Computed values

Task: estimate the rVV10 result for a neutral Ge vacancy (V_Ge) in GaGeSb [P-3m1, no. 164] (24-atom cell).
Answer: N(E) within ~0.4 eV of EF 0.295 states/eV per atom

Q: What does HSE06 give for L12 PdCu3 [Pm-3m, no. 221]?
A: The N(E) within ~0.4 eV of EF is 0.243 states/eV per atom.

Q: What does optPBE-vdW give for Ti2Ni2Zn3 [R-3m, no. 166]?
A: The N(E) within ~0.4 eV of EF is 0.542 states/eV per atom.

Q: What does optB88-vdW give for a neutral Ni-on-As antisite defect (Ni_As) (5-fold site) in Y2Ni4CuAs3 [P-4m2, no. 115] (30-atom cell) (remark: doubtful: the average over energy may be far from the value at the Fermi level itself, and can even change the other way)?
A: The N(E) within ~0.4 eV of EF is 0.641 states/eV per atom.

Task: estimate the rev-vdW-DF2 result for Te3As4 [R-3m, no. 166] (remark: doubtful: the k-mesh, or the interpolation on it, may be too coarse).
Answer: N(E) within ~0.4 eV of EF 0.211 states/eV per atom

Task: estimate the MS0 result for Ni6In2BiSb [P-6m2].
Answer: N(E) within ~0.4 eV of EF 0.557 states/eV per atom

Task: estimate the BEEF-vdW result for a neutral Ru vacancy in Ru2Cl5I [Amm2] (32-atom cell).
Answer: N(E) within ~0.4 eV of EF 0.857 states/eV per atom

Task: estimate the rev-vdW-DF2 result for HfZr2Ir6Pt3 [C2/m, no. 12].
Answer: N(E) within ~0.4 eV of EF 0.538 states/eV per atom

Q: What does mBEEF give for Hf2WCr3 [R-3m, no. 166]?
A: The N(E) within ~0.4 eV of EF is 0.681 states/eV per atom.

Q: What does r2SCAN give for Co2AgCu2Al5 [Cm, no. 8] (remark: doubtful: the average over energy may be far from the value at the Fermi level itself, and can even change the other way)?
A: The N(E) within ~0.4 eV of EF is 0.365 states/eV per atom.

Q: What does HSE12 give for a neutral Ca vacancy (V_Ca) in Ca2Ir2Al3 [C2/m, no. 12] (28-atom cell)?
A: The N(E) within ~0.4 eV of EF is 0.357 states/eV per atom.

Q: What does HSEsol give for MgCu3Zn9 [P-1, no. 2]?
A: The N(E) within ~0.4 eV of EF is 0.237 states/eV per atom.

Task: estimate the HSE06 result for Pd6Au2Mg3Cd [I4mm] (on the lattice of Pd6Au2Zn3Cd).
Answer: N(E) within ~0.4 eV of EF 0.189 states/eV per atom

Task: estimate the PBEsol result for CGe13 [I-4m2, no. 119].
Answer: N(E) within ~0.4 eV of EF 0.107 states/eV per atom, G_Hill 47.22 GPa, Hill-averaged Young's modulus 116.9 GPa, elastic stiffness c11 137.4 GPa, elastic stiffness c12 36.75 GPa and elastic stiffness c13 50.14 GPa

Task: estimate the GFN1-xTB (tight binding) result for an As substitutional on Si (As_Si) in Ge8SiC [Imm2, no. 44] (1 in 5).
Answer: N(E) within ~0.4 eV of EF 0.168 states/eV per atom